tetragonal Al2HfSi (I4/mmm) by DFT (r2SCAN) -> total spin moment per formula unit 0.00 μB
orthorhombic BaGe2Ni2 (Cmcm) by r2SCAN+rVV10 -> total spin moment 0.00 μB per formula unit
orthorhombic Ca3Ni4Si4 (Immm) by DFT (PBEsol) -> net moment per formula unit 0.00 μB
rhombohedral Ag2Co2Cu3 (R3m) by DFT (PBEsol) (remark: another spin order may be lower) -> net moment 3.27 μB/formula unit
tetragonal Ag4F5Li (I4) by DFT (r2SCAN) -> total spin moment per formula unit 0.00 μB
tetragonal CdMgTe4Zn2 (I-4) by r2SCAN+rVV10 -> magnetic moment 0.00 μB per formula unit
rhombohedral Al4La3O12Sr (R-3m) by DFT (r2SCAN) (remark: the magnetic order is undecided) -> net moment 0.00 μB/formula unit
monoclinic AsSc3Te2 (C2/m) by DFT (r2SCAN) -> magnetic moment per formula unit 0.00 μB
B2AsPS6 (R3) by r2SCAN+rVV10 -> net magnetic moment 0.00 μB per formula unit
cubic CFe7InN (F-43m) by BEEF-vdW (remark: another spin order may be lower) -> net moment 15.59 μB/formula unit
tetragonal Fe2Ge2Y (I4/mmm) by r2SCAN+rVV10 -> net moment per formula unit 5.23 μB
monoclinic LaMoO4 (C2/c) by vdW-DF2 (remark: other calculations of this phase find no net moment) -> total magnetic moment 1.00 μB/formula unit
triclinic Hf2MoO7 (P-1) by r2SCAN+rVV10 -> total magnetic moment 0.00 μB per formula unit
trigonal B2PS (P-3m1) by DFT (r2SCAN) -> net moment 0.00 μB/formula unit
orthorhombic AgGaP2Se6 (Pbca) by r2SCAN+rVV10 -> net magnetic moment 0.00 μB/formula unit
cubic Ba2InO6Te (Fm-3m) by DFT (r2SCAN) -> magnetic moment 0.00 μB per formula unit
orthorhombic Lu4Ni (Pbcm) by DFT (PBE) -> total spin moment per formula unit 0.00 μB
tetragonal Au2Zr (I4/mmm) by SCAN -> total magnetic moment per formula unit 0.19 μB
rhombohedral AlH6La (R-3m) by r2SCAN+rVV10 -> total magnetic moment 0.00 μB per formula unit
SrCr(PO4)2 (P-1) by r2SCAN+U -> net magnetic moment 2.00 μB per formula unit
rhombohedral SbP (antimony monophosphide) (R3m) by DFT (r2SCAN) -> magnetic moment 0.00 μB per formula unit
monoclinic BaCl6Sn2 (C2/m) by HSE06+D3 -> magnetic moment per formula unit 0.00 μB
löllingite-type ruthenium diarsenide by DFT (r2SCAN) -> net magnetic moment 0.00 μB per formula unit
hexagonal NSc2Se (P63/mmc) by DFT (r2SCAN) -> total spin moment 0.00 μB/formula unit
double perovskite Mn2NiO6Re by r2SCAN+U -> total spin moment 0.00 μB per formula unit
trigonal Ba3NiNb2O9 (barium nickel niobate) (P-3m1) by DFT (r2SCAN) (remark: other calculations of this phase find no net moment) -> magnetic moment 2.00 μB/formula unit
tetragonal BaP2Re2 (I4/mmm) by DFT (r2SCAN) -> net magnetic moment 0.00 μB per formula unit
cubic Al3InP4 (P-43m) by DFT (r2SCAN) -> magnetic moment 0.00 μB per formula unit
monoclinic CoGe2Ni2 (P21/m) by DFT (r2SCAN) (remark: the magnetic order is undecided) -> net moment per formula unit 1.8 μB
tetragonal MnSn4Te5 (I4) by EV93 (remark: not the ground state) -> net magnetic moment 5.0 μB per formula unit
monoclinic EuGeK2Se5 (P21/c) by LAK -> magnetic moment 7.00 μB per formula unit
orthorhombic CrCl2 (chromium dichloride) (Pnnm) by r2SCAN+U -> magnetic moment 0.00 μB/formula unit